Calculated properties

HfW2TiO8 (Imm2) by hybrid DFT (HSE06) (remark: doubtful: the average over energy may be far from the value at the Fermi level itself, and can even change the other way) -> density of states within about 0.4 eV of the Fermi level 0.146 states/eV per atom
ScZr2Al (P4/mmm) by SG4 -> density of states within about 0.4 eV of the Fermi level 0.949 states/eV per atom
YScB4 (P6/mmm), C_i⁰, supercell of 24 atoms by DFT (LDA) -> density of states within about 0.4 eV of the Fermi level 0.291 states/eV per atom
Mg8LaZn4 (C2/m), Li_Mg (12-fold site), 1 out of 16 by DFT-PBEsol (remark: doubtful) -> density of states within about 0.4 eV of the Fermi level 0.367 states/eV per atom
ZrTi3N2 (Amm2), neutral N vacancy (next to 5 Ti and 1 Zr), 24-atom cell by BEEF-vdW -> density of states within about 0.4 eV of the Fermi level 0.667 states/eV per atom
TiS (P-6m2) by DFT (r2SCAN) -> density of states within about 0.4 eV of the Fermi level 0.271 states/eV per atom
Hf3Zr3CoSb2 (P-62m), V_Sb⁰, supercell of 27 atoms by r²SCAN+SOC -> density of states within about 0.4 eV of the Fermi level 0.887 states/eV per atom
Re4S2Se5Te (P3m1) by DFT-PBEsol -> density of states within about 0.4 eV of the Fermi level 0.873 states/eV per atom, spin polarisation near the Fermi level 3.09 %, largest spin moment on one atom 0.257 μB